Calculated properties

AlB2-type MgB2 (P6/mmm) (at a temperature of 600 K) was studied in r2SCAN, where its median speed of heat-carrying phonons along the highest-κ direction equals 5.5 km s⁻¹ and its median lifetime of phonons carrying heat along the best-conducting direction equals 1.2 ps. Within r2SCAN+rVV10, a film of α-Al(100) on hexagonal NdGa2(10-11) is found to have an ideal work of separation of 2.02 J/m^2, a minimum distance across the interface d_min of 2.54 angstrom and a CPD of 0.416 eV. the Zr-Ni-Sn compound ZrNi2Sn2 (P4/nmm) was studied in r2SCAN, where its resistivity–mean free path product along the worst axis equals 22.9 ×10⁻¹⁶ Ω m². the bismuth oxide Bi2O3 (R-3c) was studied in r2SCAN, where its hull distance equals 44 meV/atom, its cohesive energy equals 3.86 eV/atom, its density equals 9.58 g/cm3 and its formation energy E_f calculated with spin–orbit coupling (SOC) equals -1.062 eV/atom. As measured, Bi2O3 (P21/c) has a cohesive energy of 3.61 eV per atom (heats of formation) and a formation enthalpy of -573.9 kJ/mol. As measured, Bi2O3 (α (bismite), P21/c) has a density of 9.371 g/cm³ (X-ray). Within r2SCAN, AcAgOSe (P4/nmm) is found to have an occupation n_2p per O atom of 4.6, an occupied O 2p band center relative to the valence band maximum of -2.68 eV, an occupation n_4p per Se atom of 4.7 and an occupied Se 4p band center relative to the valence band maximum of -2.35 eV. Within r2SCAN, α-Sm2Mo3O12 is found to have a conduction-band density-of-states effective mass of 4.0 m₀, a NC (300 K) of 2e+20 per cm³, an energy offset of the second conduction band from the first of 0.00 eV, a valence-band hole effective mass of 10 m₀, a hole DOS effective mass of 13 m₀ and a VB effective density of states at room temperature of 1.1e+21 per cm³. Within r2SCAN, GaGe3C3N (Pm) (in the GaSi3C3N lattice) is found to have a lowest Γ-point phonon frequency excluding acoustic modes (imaginary reported as negative) of 148.3 cm-1, a mean high-frequency relative permittivity of 6.501 and a mean long-wavelength refractive index of 2.550. Within r2SCAN+rVV10, SbS24I3 (R3m) is found to have an average Sb Bader charge of 0.99 e, an average S Bader charge of 0.00 e and an average I Bader charge of -0.31 e. Within r2SCAN, the yttrium silver scandium oxide YAg2ScO4 (P-3m1) is found to have an averaged Ag self-IFC of 128 N/m, an averaged Y self-IFC of 275 N/m, an averaged Sc self-IFC of 177 N/m and an averaged O self-IFC of 180 N/m. TeSePtS6 (Cm) was studied in r2SCAN+D3(BJ), where its E_f equals -0.06 eV/atom. Within r2SCAN, KPb (I41/acd) is found to have a hole effective mass in the ab plane of 0.44 m₀ and a mh* along c of 0.43 m₀. the Sc-Ti-Co-Pd compound Sc2TiCoPd8 (P4/mmm) (double counting: fixed, bands: r2scan, kelvin: 600) was studied in r2SCAN+DMFT at 600 K with a fixed double counting, where its magnetic-ion contribution to the states at the poorer edge of the DMFT gap (0 if there is no gap or a wide band sets it) equals 0.00 %.